DFT results

r²SCAN+rVV10 with HSE06 band edges predicts that tetragonal Si3Ge(112) [diamond structure (110)] on top of α-SnWO4(010) has a valence offset (film less substrate) of 0.80 eV and a conduction offset (film less substrate) of -0.15 eV. r²SCAN+U gives Fe3O2(BO3) in Pbam a bulk over shear modulus of 2.77, a longitudinal sound speed of 7.34 km/s, a transverse sound speed of 3.63 km/s, a mean sound speed of 4.07 km/s, a Debye temperature of 562 K and a minimum lattice thermal conductivity of 1.7 W/(m K). r²SCAN+rVV10 predicts that BiPdIn2S6 in P21/m, monoclinic has a nearest neighbours (Pd–S) of 2.30 Å, a nearest neighbours (In–S) of 2.55 Å and a nearest neighbours (Bi–S) of 2.64 Å. r²SCAN gives Tl in Im-3m (no spin) a formation energy of 0.0 eV per atom.